Computed values

r2SCAN+rVV10 gives K$_3$Ac$_2$BiSe$_6$ in No. 12 an electron effective mass along a direction 10° from the reciprocal axis c* of 0.76 m0, an electron mass 10° off the a-axis of 1.4 m0 and a b-axis electron effective mass of 1.5 m0.
r2SCAN+rVV10 predicts that Na3Nd2TbSe6 in C2/m has an a-axis electron effective mass of 0.45 m0, a b-axis electron effective mass of 0.45 m0 and an effective mass of electrons along the ab-plane normal of 0.62 m0.
r2SCAN+rVV10 predicts that C$_{20}$H$_{13}$ClO$_2$S in No. 2 has an electron m* at 17° relative to [10$\bar{1}$] of 2.8 m0, an effective electron mass along a direction 13° from [010] of 11 m0 and an electron m* at 13° relative to [1$\bar{1}$1] of 18 m0.
r²SCAN predicts that Ag$_3$Zn$_2$F$_7$ in No. 139 has an electron effective mass in the ab plane of 0.45 m0 and an electron mass parallel to the c-axis of 0.43 m0.
r²SCAN predicts that SrGa2S4 in I422 has an electron effective mass in the ab plane of 0.50 m0 and an electron mass parallel to the c-axis of 0.38 m0.
r2SCAN+rVV10 gives Ru(CO)$_3$(BF$_4$)$_2$·3H$_2$O in No. 148 an electron effective mass in the ab plane of 8.8 m0 and an electron mass parallel to the c-axis of 10 m0.
r2SCAN+U+rVV10 predicts that TlMnBr2F in P4/mmm has an electron effective mass in the ab plane of 0.30 m0 and an electron mass parallel to the c-axis of 0.21 m0.
r2SCAN+U predicts that CaCdFeF$_6$ in No. 102 has an electron effective mass in the ab plane of 0.57 m0 and an electron mass parallel to the c-axis of 0.54 m0.
r2SCAN+rVV10 gives NaAgRe$_2$O$_8$ in No. 12 a b-axis electron effective mass of 3.8 m0, an electron mass 20° off the a-axis of 3.8 m0 and an electron effective mass along a direction 20° from the reciprocal axis c* of 5.4 m0.
r²SCAN predicts that Sr$_2$ZnRhO$_5$ in No. 36 has an a-axis electron effective mass of 1.4 m0, an electron mass parallel to the c-axis of 11 m0 and a b-axis electron effective mass of 40 m0.
r²SCAN gives InBO$_3$ (indium borate) in No. 62 a b-axis electron effective mass of 0.39 m0, an electron mass parallel to the c-axis of 0.43 m0 and an a-axis electron effective mass of 0.54 m0.
r²SCAN gives NaPuWO$_4$(SO$_4$) in No. 82 an electron effective mass in the ab plane of 6.1 m0 and an electron mass parallel to the c-axis of 7.7 m0.